Sr in 10 nm of Ga25In11N36 by VASP (PBE+U) => level above the valence edge 0.7549 eV, log10 of the SRH lifetime -3.88 s, log10 of the internal quantum efficiency at 10 A/cm² 1.92 %
Be in Al8Ga28N36 by VASP (HSE06 on PBE+U geometries) => level above the valence edge 0.6205 eV, barrier to hole capture 0.000700 eV, log10 of the hole capture coefficient -4.47 cm³/s, DLTS peak temperature 244 K
Ca center in 30-nm-thick Ga19In17N36 by VASP (HSE06 on PBE+U geometries) => level above the valence edge 0.5124 eV, barrier to electron capture 0.267 eV, log10 of the SRH lifetime -6.31 s, log10 of the internal quantum efficiency at 10 A/cm² 1.86 %
C center in a 250 nm layer of Ga18In18N36 doped at 1·10¹⁷ cm⁻³ by VASP (HSE06 on PBE+U geometries) => level above the valence edge 0.8991 eV, log10 of the SRH lifetime -8.89 s, solar efficiency 9.72 %
C–Si center in Al4Ga32N36 by VASP (PBE+U) => level above the valence edge 0.3794 eV, barrier to hole capture 5.76e-05 eV, DLTS peak temperature 172 K, luminescence energy 2.74 eV
calcium defect in Al18Ga18N36 by HSE06 with charge correction, and PBE+U band edges corrected to HSE06 => level above the valence edge 1.041 eV
strontium defect in GaN by VASP (PBE+U) => level above the valence edge 0.9905 eV, barrier to hole capture 0.154 eV, log10 of the hole capture coefficient -7.11 cm³/s, radiative electron capture coefficient 0.101 10⁻¹³ cm³/s
carbon defect in Al16Ga20N36 by VASP (PBE+U) => level above the valence edge 1.198 eV, barrier to hole capture 0.400 eV, DLTS peak temperature 574 K
Na–O complex in 25-nm-thick Al9Ga10In17N36 by HSE06 with charge correction => level above the valence edge 1.092 eV
antimony defect in Al12Ga24N36 by VASP (PBE+U) => level above the valence edge 1.042 eV, barrier to hole capture 0.462 eV, log10 of the hole capture coefficient -11.3 cm³/s, luminescence energy 2.63 eV
Li–O complex in 10-nm-thick Ga17In19N36 by VASP (HSE06 on PBE+U geometries) => level above the valence edge 0.7274 eV, log10 of the SRH lifetime -9.42 s, log10 of the internal quantum efficiency at 10 A/cm² -2.43 %
strontium defect in Al24Ga12N36 by VASP (PBE) => level above the valence edge 0.8873 eV, log10 of the hole capture coefficient -7.56 cm³/s, DLTS peak temperature 428 K, radiative electron capture coefficient 0.172 10⁻¹³ cm³/s
Ca center in 10-nm-thick Ga24In12N36 by VASP (HSE06 on PBE+U geometries) => level above the valence edge 0.4976 eV, barrier to electron capture 0.577 eV, log10 of the SRH lifetime -3.87 s, log10 of the internal quantum efficiency at 10 A/cm² 1.92 %
Sr–O complex in 30-nm-thick Ga20In16N36 by VASP (PBE+U) => level above the valence edge 0.3140 eV, barrier to electron capture 0.709 eV, log10 of the SRH lifetime -4.60 s
Sr in a 800 nm thick Ga21In15N36 layer doped to 4 × 10¹⁶ cm⁻³ by VASP (PBE+U) => level above the valence edge 0.7318 eV, log10 of the dark current -19.1 A/cm²
Ca in 700 nm of Ga14In22N36, doped to 2.5e17 cm⁻³ by HSE06 with charge correction, band edges from PBE+U corrected to HSE06 => level above the valence edge 0.4593 eV
Sr–O center in Al6Ga30N36 by HSE06 with charge correction, and PBE+U band edges corrected to HSE06 => level above the valence edge 0.6858 eV, luminescence energy 2.40 eV
Sr center in 10-nm-thick Ga20In16N36 by HSE06 with charge correction, with the valence edge from PBE+U shifted to HSE06 => level above the valence edge 0.7887 eV